First-principles data

| formula | symmetry | system | functional | result |
|---|---|---|---|---|
| HfTiO4 | I41/amd | - | HSE03 | theoretical Eg^dir 5.011 eV |
| AlB2-type YB2 | - | - | phonons alone in PBEsol, at 300 K | electronic mean free path ℓ at T = 300 K 10.1 nm |
| MgSiTe3 | R3m, no. 160 | ultrathin sheet, 2 monolayers | rVV10 | cleavage energy Ecl 0.39 J/m² |
| Na3W2Br9 | Cm | - | r2SCAN+rVV10 | magnetization M 0.00 μB per atom |
| AgCuF6 | R-3, no. 148 | - | r2SCAN+rVV10 | V/N 11.5 A^3/atom |
| BaFe4S5 | C2/m, no. 12 | - | r2SCAN | highest magnetic moment on any atom 3.16 Bohr magnetons; magnetisation μ0M 0.00 T; energy of the lowest non-ferromagnetic order relative to the ferromagnetic state -168 meV per magnetic atom |
| L12 ScPt3 | Pm-3m | +3% uniaxial strain along [001] | PBEsol | theoretical energy band gap 0.00 eV |
| DyOBr | P4/nmm | - | r2SCAN+D4 | min ω_opt(Γ) 73 cm^-1; highest zone-centre phonon wavenumber with the longitudinal-optical (LO) correction 594 cm^-1; lowest principal value of static εr 5.65 |